Computed values

When molybdenum phosphide on germanium (110) is calculated with r2SCAN with HSE06 band edges (remark: this method failed its lab check), the electron barrier is 0.51 eV and the hole barrier is 0.14 eV.
We ran DFT-r2SCAN on monoclinic Ca$_8$Ag$_2$Si in #8 and found that its nearest neighbours (Ca–Ag) is 2.99 Å and its nearest neighbours (Ca–Si) is 3.05 Å.
We ran SCAN0 on cubic NaKTe in #216 and found that its calculated smallest direct gap is 3.663 eV.
We ran DFT-PBEsol on tetragonal BaSe$_2$S in #113 (-3% [100] uniaxial strain) and found that its calculated band gap is 0.75 eV.
When orthorhombic CaSn in #63 is calculated with DFT-r2SCAN, the volume is 30.3 Å³/atom.
When Al(OH)3 (P21/c) is measured, the density is 2.4 g/cm³ (gibbsite, average for mineral) and the cohesive energy is 716.42 kcal/mol (enthalpy of atomisation at 298.15 K). We ran r2SCAN+rVV10 on gibbsite Al(OH)$_3$ and found that its density is 2.51 g/cm³, its energy above competing phases is 12 meV/atom and its cohesive energy is 4.67 eV/atom.
When tetragonal Pr$_2$BiO$_2$(103) in #139 (outermost layer O, subsurface Pr$_2$Bi) is calculated with DFT-r2SCAN, the surface energy is 0.77 J/m2.
When BeHg3S4 in I-42m (-0.5% biaxial strain in the (001) plane) is calculated with DFT-PBEsol (remark: without LO-TO splitting), the highest zone-center phonon is 511 cm-1.
We ran DFT-r2SCAN on CaMg2Pd2Ge2 in R-3m and found that its absorption of a small sphere in water (400 to 700 nm) is 24 μm²/μm³ and its absorption of a small sphere in water (700 to 1350 nm) is 5.4 μm²/μm³.
When tetragonal BaLaCuO$_4$ in #107 is calculated with DFT-r2SCAN, the energy above hull is 21 meV/atom, the cohesive energy is 5.46 eV/atom and the density is 6.82 g/cm³.
When Ba2Bi2OSe4 in P21/m is calculated with r2SCAN+rVV10, the formation energy is -1.51 eV/atom.
We ran DFT-r2SCAN on Y9In3O2 in P-3m1 and found that its elastic constant (C11) is 132 GPa, its elastic constant (C12) is 45.0 GPa, its elastic constant (C13) is 37.4 GPa, its elastic constant (C33) is 140 GPa, its elastic constant (C44) is 38.5 GPa and its elastic constant (C14) is -7.8 GPa.
We ran r2SCAN+rVV10 on the indium (101)/TaN-terminated tantalum nitride (11−21) (ε-TaN structure) interface and found that its work of separation is 1.78 J/m², its work of adhesion (at most twice the metal's surface energy) is 1.03 J/m², its contact angle is 0 degrees and its spacing is 2.29 Å.
When monoclinic Sc$_4$CoBi in #15 is calculated with DFT-r2SCAN, the plasma frequency is 1.22 eV, the rms Fermi velocity is 1.72 ×10⁵ m/s, the resistivity times mean free path is 61.5 ×10⁻¹⁶ Ω m², the lowest plasma frequency is 0.68 eV, the highest plasma frequency is 1.63 eV and the resistivity times mean free path along best axis is 35.5 ×10⁻¹⁶ Ω m².
When orthorhombic Ca$_2$ZnAsP in #36 is calculated with DFT-r2SCAN, the largest Pockels coefficient is 0.62 pm/V, the largest n3r is 15.7 pm/V and the largest n3r over the permittivity along the field is 0.96 pm/V.
We ran DFT (LDA) on orthorhombic HfTa$_2$C in #65 (+2% [100] uniaxial strain) and found that its density of states within about 0.2 eV of the Fermi level is 0.526 states/eV per atom and its mean Fermi velocity is 4.042 10⁵ m/s.